DFT results

HSE06 + SOC predicts that In0.0625Al0.9375As0.1875P0.8125/In0.3125Ga0.6875As0.5P0.5 on GaAs(001) has a band offset CBM(In0.3125Ga0.6875As0.5P0.5) − CBM(In0.0625Al0.9375As0.1875P0.8125) of 0.159 eV, a band offset VBM(In0.0625Al0.9375As0.1875P0.8125) − VBM(In0.3125Ga0.6875As0.5P0.5) of -0.604 eV, a calculated bandgap of In0.0625Al0.9375As0.1875P0.8125 of 1.903 eV and a calculated bandgap of In0.3125Ga0.6875As0.5P0.5 of 1.459 eV.